Calculated properties

formula, space group, system, method, result
ScNi4Sb, F-43m, -, r²SCAN, density of states at the Fermi energy including spin-orbit interaction 0.57 per eV per atom
CaLaRu2Sn2, P4mm, -, r²SCAN, unscreened plasma energy of the conduction electrons 2.38 eV; smallest principal value of unscreened ħω_p 1.97 eV; position of the lowest plasmon resonance 12.56 eV; solar absorptance αs (opaque) 51 %; VLT (10 nm film) 29 %; spectral width of the hyperbolic regime 0.00 eV
Sn2WO5, P21/c, at 300 K, r²SCAN+rVV10, 50% thermal conductivity accumulation frequency at 100 nm grain size 34 cm-1; 90% thermal conductivity accumulation frequency at 100 nm grain size 267 cm-1
Ti2Cu, I4/mmm, (110)-oriented surface, r²SCAN, work function Φ 4.01 eV
rock-salt HfN, Fm-3m, -, r²SCAN, phonon free energy Fph(50 K) 58 meV/atom; phonon free energy Fph(100 K) 56 meV/atom; phonon free energy Fph(200 K) 44 meV/atom; phonon free energy Fph(298 K) 24 meV/atom; phonon free energy Fph(600 K) -75 meV/atom; phonon free energy Fph(1000 K) -262 meV/atom
CuAlSe2, Pm, at a pressure of 0.5 GPa, rVV10, lowest optical-branch frequency at the BZ center (negative for an imaginary mode) 18.51 cm-1
Pd5SnAs, P4/mmm, -, r²SCAN, 4s orbital population per As atom (occupied states) 1.6; centroid of the occupied As 4s PDOS (EF = 0) -12.62 eV; 4p orbital population per As atom (occupied states) 3.5; centroid of the occupied As 4p PDOS (EF = 0) -5.12 eV
CsK4LiBi2, P3m1, -, HSE, calculated bandgap energy 0.37 eV
Rb2SrCaCl6, P21/c, -, HSE, calculated bandgap energy 6.90 eV
BaYPdS3, Cmcm, -, r²SCAN, ε2 at 0.5 eV excluding the intraband (Drude) term 11; ε2 at 0.75 eV excluding the intraband (Drude) term 10; ε2 at 1 eV excluding the intraband (Drude) term 1.3; ε2 at 1.25 eV excluding the intraband (Drude) term 1.3; ε2 at 1.5 eV excluding the intraband (Drude) term 1.7; ε2 at 2 eV excluding the intraband (Drude) term 1.3
MgIrAgZn, F-43m, 193Ir Mössbauer spectroscopy, r²SCAN, isomer shift (IS) at the Ir site relative to Ir metal -0.12 mm/s; Ir Mössbauer ΔEQ 0.00 mm/s
half-Heusler ZrCoSb, -, -, r²SCAN, 5p orbital population per Sb atom (occupied states) 3.7; normalized first moment of the occupied Sb 5p projected density of states about the VBM -3.29 eV